- MgCaBaP$_{2}$ in Cmc2$_{1}$, No. 36: Boltzmann equation in r2SCAN proportion of the phonon thermal conductivity due to interband tunnelling at 300 K in r2SCAN 4.40 %, lattice thermal conductivity anisotropy ratio κ$_{max}$/κ$_{min}$ at 300 K (BTE, r2SCAN) 1.77, κ$_{lat}$ along the lowest-conductivity axis (T = 300 K, BTE, r²SCAN) 2.04 W/m-K, mean phonon Γ/ω (r2SCAN, 300 K) 1.7 %, Tr(κ$_{L}$)/3 at 300 K from DFT (r2SCAN) and the Boltzmann transport equation 2.74 W/m-K
- lutetium scandium oxide in P6$_{3}$cm, No. 185: Boltzmann equation in r2SCAN proportion of the phonon thermal conductivity due to interband tunnelling at 300 K in r2SCAN 7.40 %, lattice thermal conductivity anisotropy ratio κ$_{max}$/κ$_{min}$ at 300 K (BTE, r2SCAN) 1.17, κ$_{lat}$ along the lowest-conductivity axis (T = 300 K, BTE, r²SCAN) 8.13 W/m-K, mean phonon Γ/ω (r2SCAN, 300 K) 2.0 %, Tr(κ$_{L}$)/3 at 300 K from DFT (r2SCAN) and the Boltzmann transport equation 9.04 W/m-K [lab value: LuScO3 (cubic sesquioxide, Ia-3): thermal conductivity = 3.9 W/(m K) (single crystal, undoped)]